## LuAgSe2 (P-421m)
r2SCAN results
magnetic moment: 0.00 μB per formula unit

## CsCl-type CoFe
LDA results
magnetic moment: 4.26 μB/formula unit

## Tl2MoO6 (Pbca)
r2SCAN results
magnetic moment: 0.00 μB per formula unit

## Sr2Co3O5 (Immm)
HISS results
remark: doubtful: it relaxed to a cell whose proportions differ from the given one's by over 8%; another spin order may be lower
magnetic moment: 9.0 μB per formula unit

## SrMo2O4 (P21/m)
r2SCAN results
remark: the magnetic order is undecided
magnetic moment per formula unit: 0.3 μB

## ScVAs2 (R-3m)
PBE results
remark: another spin order may be lower
magnetic moment: 1.63 μB per formula unit

## NpPd2Ge2 (I4/mmm)
HISS results
remark: doubtful: it relaxed to a cell whose proportions differ from the given one's by over 8%; other calculations of this phase find no net moment
total spin moment: 4.33 μB per formula unit

## La4FeSb2S10 (Pbcm)
r²SCAN+rVV10 results
remark: in its own antiferromagnetic order
net moment: 0.00 μB per formula unit

## ZrNbAl (Pmm2)
r2SCAN results
magnetic moment per formula unit: 0.00 μB

## strontium pyrotantalate (Cmc21)
r2SCAN results
net magnetic moment: 0.00 μB per formula unit

## Ba2MgGe2 (P4/mbm)
r2SCAN results
net magnetic moment: 0.41 μB/formula unit

## LiCo3Fe3Ge4 (R3m)
rSCAN results
remark: another spin order may be lower
magnetic moment: 10.03 μB per formula unit

## Cu9Mg8Fe3Sb4O27 (P1)
r²SCAN+U results
net magnetic moment: 5.00 μB per formula unit

## Sc2CF2 (Pmmn)
r²SCAN+rVV10 results
total magnetic moment: 0.00 μB per formula unit

## Rb2AuI4 (Pbam)
r2SCAN results
total spin moment per formula unit: 0.00 μB

## M'-lutetium tantalate
r²SCAN+rVV10 results
net magnetic moment: 0.00 μB/formula unit

## Y5Ge3N (P63/mcm)
r²SCAN+rVV10 results
net magnetic moment per formula unit: 0.00 μB

## magnesium bismuthate (P42/mnm)
r²SCAN+rVV10 results
magnetic moment: 0.00 μB/formula unit

## CaY7 (Fm-3m)
r2SCAN results
total magnetic moment per formula unit: 0.00 μB

## HoInSe2 (R-3m)
PBEsol results
remark: another spin order may be lower
magnetic moment: 3.78 μB/formula unit

## La2RuP2 (P4/nmm)
r2SCAN results
total spin moment: 0.00 μB/formula unit

## LaAcNi2O6 (R32)
r2SCAN results
magnetic moment: 2.0 μB per formula unit

## iron disilicide (P6/mmm)
PBEsol+SOC results
remark: another spin order may be lower
total magnetic moment per formula unit: 2.45 μB

## Mg4CoCu3 (P4/mmm)
r²SCAN+SOC results
remark: another spin order may be lower
total magnetic moment: 1.21 μB/formula unit